Al2InB3SbAs5 [Cm] by GGA-PBEsol -> cell volume 468.8 Å³, number of formula units Z 2, volume per atom 19.53 Å³